Computed values

| Compound | Space group | Method | Result |
|---|---|---|---|
| MoNi₉Zn₂ | P4/mmm, no. 123 | DFT (r2SCAN) | unit-cell volume 134.2 Å³; number of atoms in the cell 12 |
| Sc₃Te₄ | R3m, no. 160 | vdW-DF-cx | unit-cell volume (hexagonal axes, 21 atoms) 583.8 Å³; volume per atom 27.80 Å³ |
| IrNi₅Pt₄ | P4/mmm, no. 123 | DFT (PBEsol) | unit-cell volume 126.9 Å³; number of formula units Z 1; volume per atom 12.69 Å³ |
| Au₁₀SrZn₂ | Fmmm, no. 69 | DFT (r2SCAN) | unit-cell volume (52 atoms) 975.0 Å³; volume per atom 18.75 Å³ |
| Mg₄NbS₅ | I4/m, no. 87 | MACE-MPA-0 (machine-learned potential) | unit-cell volume (20 atoms) 351.0 Å³ |
| BaH₆OsSr | F4̄3m, no. 216 | hybrid DFT (HSE06) | unit-cell volume (Z = 4) 481.9 Å³ |
| Ti4AlGaC2 | P-6m2 | LAK | unit-cell volume 112.7 Å³; number of atoms in the cell 8 |
| Sc3Al2N5 | C2/m | DFT (PBE) | unit-cell volume (20 atoms) 207.5 Å³ |
| CdHg₄S₄Se | R3m, no. 160 | optB88-vdW | unit-cell volume (hexagonal axes, 30 atoms) 822.1 Å³; volume per atom 27.40 Å³ |
| BiO₂Y₂ | I4/mmm, no. 139 | r²SCAN+rVV10 | unit-cell volume (Z = 2) 199.2 Å³; volume per atom 19.92 Å³ |
| BaF₁₂Rh₂ | P1̄, no. 2 | r²SCAN+D3(BJ) | unit-cell volume 205.3 Å³; number of formula units Z 1; volume per atom 13.68 Å³ |
| Al₅CuY₆ | Cmmm, no. 65 | DFT (r2SCAN) | unit-cell volume (24 atoms) 554.6 Å³ |
| S₂Te₄Zr₃ | P3m1, no. 156 | r²SCAN+D4 | unit-cell volume (Z = 1) 258.5 Å³; volume per atom 28.72 Å³ |
| B₄Hf₃Ti | Pmm2, no. 25 | PET-OMAD-S (machine-learned potential) | unit-cell volume (8 atoms) 97.33 Å³; volume per atom 12.17 Å³ |
| BiCaCl₆Na | P3̄1c, no. 163 | r²SCAN+rVV10 | unit-cell volume (18 atoms) 499.3 Å³ |
| Rb3TeO3F3 | R3 | DFT (PBEsol) | unit-cell volume (hexagonal axes) 570.2 Å³; number of atoms in the cell 30 |